First-principles data

Compound; Space group; Theory; Remark; Magnetic moment [μB per formula unit]
AuPdF5; P-1; r2SCAN meta-GGA; -; 0.00
Ti2Ge; I4/mmm; r2SCAN meta-GGA; -; 0.00
Mn4ZrSi2; P4_2/mnm; r2SCAN meta-GGA; -; 0.00
LaHfNbO6; Imm2; r2SCAN meta-GGA; -; 0.00
TiCu2K2S4; P4_2/mcm; r2SCAN+rVV10; -; 0.00
NiCsO2; P6/mmm; r2SCAN+U; -; 0.00
CeTeCl; P4/nmm; GAM; other calculations of this phase find no net moment; 1.00
Mn2O3; R3; r2SCAN+U; -; 5.5